Calculated properties

At the r2SCAN+rVV10 level, tetragonal Cs2RbCuS2 [P42/mnm] shows a net magnetization of 0.00 μB per atom.
At the DFT (r2SCAN) level, LaMnAl [Imma] shows a density ρ of 5.47 g/cm3, an energy relative to the most stable decomposition products of 6 meV per atom, an E_coh of 3.89 eV per atom and a density of states at the Fermi level of 0.73 per eV per atom.
According to hybrid DFT (HSE06), orthorhombic NiMo2O6 [P21212] has a volume per atom of 10.7 Å3/atom.
According to DFT-PBE, orthorhombic ZrO2 [Cmcm] has a density ρ of 2.66 g/cm3, an energy relative to the most stable decomposition products of 202 meV per atom and an E_coh of 7.37 eV per atom. In the lab, ZrO2 (phase not stated) shows a density of 6.1 g/cm³ (ceramic, hot isostatically pressed) and a cohesive energy of 7.6 eV per atom.
At the r2SCAN+rVV10 level, rhombohedral Na2LiDyCl6 [R3] shows a volume per atom of 23.7 Å3/atom.
At the r2SCAN+U level, cubic K2UReO6 [Fm-3m] shows a volume per atom of 13.9 Å3/atom.
According to DFT-PBEsol, tetragonal Y2CuO2 [I4/mmm] has a net magnetization of 0.00 μB per atom.
According to DFT (r2SCAN), hexagonal Th3Ir2AuGa3 [P-62m] has a bulk modulus B of 131 GPa.
At the r2SCAN+rVV10, from the optical spectrum level, hexagonal Li5Ni3N3 [P-62m] shows an intraband plasma frequency of 5.14 eV.
According to r2SCAN+rVV10, rhombohedral NaIrTe2 [R-3m] has a volume per atom of 25.1 Å3/atom.
At the DFT (r2SCAN) level, monoclinic KLiHfTe3 [P21/m] (remark: without LO-TO splitting) shows a highest optical phonon frequency at Γ of 367 1/cm.
At the DFT (r2SCAN) level, Ca4N2IBr [R-3m] shows a volume per atom of 21.6 Å3/atom.